First-principles data

Task: estimate the r2SCAN result for AgSn$_{2}$GeSe$_{4}$ (P2/m).
Answer: interband ε2 (0.5 eV) 10, interband ε2 (0.75 eV) 12, interband ε2 (1 eV) 15, interband ε2 (1.25 eV) 24, interband ε2 (1.5 eV) 25 and interband ε2 (2 eV) 27

Q: What does r2SCAN give for RhPd$_{3}$Ge$_{2}$ (Pmc2$_{1}$)?
A: The interband ε2 (3 eV) is 14 and the interband ε2 (5 eV) is 7.7.

Q: What does r2SCAN give for Ag$_{4}$Al$_{7}$ (C2/m)?
A: The interband ε2 (0.5 eV) is 138, the interband ε2 (0.75 eV) is 99, the interband ε2 (1 eV) is 71, the interband ε2 (1.25 eV) is 57, the interband ε2 (1.5 eV) is 49 and the interband ε2 (2 eV) is 28.

Q: What does r2SCAN give for PrRuSi$_{2}$ (P2$_{1}$/m)?
A: The interband ε2 (3 eV) is 14 and the interband ε2 (5 eV) is 9.6.

Q: What does r2SCAN+rVV10 give for PdTeI (P4$_{2}$/mmc)?
A: The interband ε2 (3 eV) is 8.4 and the interband ε2 (5 eV) is 2.4.

Task: estimate the r2SCAN result for Mg$_{5}$Ag$_{4}$ (P6$_{3}$/mcm).
Answer: interband ε2 (3 eV) 5.5 and interband ε2 (5 eV) 1.6

Task: estimate the r2SCAN result for Sr$_{2}$In$_{7}$Sn (P$\bar{4}$m2).
Answer: interband ε2 (3 eV) 15 and interband ε2 (5 eV) 3.2

Q: What does r2SCAN give for Sr$_{2}$ZrPt$_{7}$Ge$_{3}$ (I$\bar{4}$m2)?
A: The interband ε2 (0.5 eV) is 32, the interband ε2 (0.75 eV) is 33, the interband ε2 (1 eV) is 32, the interband ε2 (1.25 eV) is 28, the interband ε2 (1.5 eV) is 27 and the interband ε2 (2 eV) is 24.

Task: estimate the r2SCAN result for Ca$_{2}$Ni$_{3}$Ga (P6$_{3}$/mmc).
Answer: interband ε2 (3 eV) 10 and interband ε2 (5 eV) 4.7

Task: estimate the r2SCAN result for TaNbW$_{2}$B$_{4}$ (Pmm2).
Answer: interband ε2 (0.5 eV) 39, interband ε2 (0.75 eV) 43, interband ε2 (1 eV) 35, interband ε2 (1.25 eV) 26, interband ε2 (1.5 eV) 26 and interband ε2 (2 eV) 16

Task: estimate the r2SCAN result for Hf$_{3}$Pd$_{2}$Zn$_{3}$ (P$\bar{6}$2m).
Answer: interband ε2 (3 eV) 13 and interband ε2 (5 eV) 7.9

Q: What does r2SCAN give for Li$_{6}$AuCd$_{5}$ (Immm)?
A: The interband ε2 (3 eV) is 3.5 and the interband ε2 (5 eV) is 1.4.

Task: estimate the r2SCAN result for Ta$_{2}$RuAu (I4/mmm).
Answer: interband ε2 (0.5 eV) 27, interband ε2 (0.75 eV) 37, interband ε2 (1 eV) 21, interband ε2 (1.25 eV) 23, interband ε2 (1.5 eV) 26 and interband ε2 (2 eV) 33

Task: estimate the r2SCAN+rVV10 result for Y$_{4}$GaTeSe$_{2}$ (P2/m).
Answer: interband ε2 (0.5 eV) 13, interband ε2 (0.75 eV) 18, interband ε2 (1 eV) 17, interband ε2 (1.25 eV) 14, interband ε2 (1.5 eV) 12 and interband ε2 (2 eV) 8.1

Task: estimate the r2SCAN result for La$_{3}$MgPt$_{8}$ (R3m).
Answer: interband ε2 (0.5 eV) 72, interband ε2 (0.75 eV) 49, interband ε2 (1 eV) 40, interband ε2 (1.25 eV) 33, interband ε2 (1.5 eV) 28 and interband ε2 (2 eV) 20

Q: What does r2SCAN give for Ru$_{2}$Si (Cm)?
A: The interband ε2 (3 eV) is 21 and the interband ε2 (5 eV) is 11.